{"formula": "Cu1 P4 Pd3 Sr2", "sg": "P-4m2", "case": "same cell size and shape as Sr2CuNi3P4", "xc": "PBEsol+DMFT", "maximum PM-phase persistent d-shell moment [Bohr magnetons]": 0.023, "largest instantaneous d-shell magnetic moment [Bohr magnetons]": 0.791, "mass enhancement m*/m": 1.012}
{"formula": "chalcopyrite copper indium selenide", "case": "Rh at the In position (Rh_In), sublattice concentration 1/8", "xc": "PBEsol", "ΔE_sub [eV]": 1.71}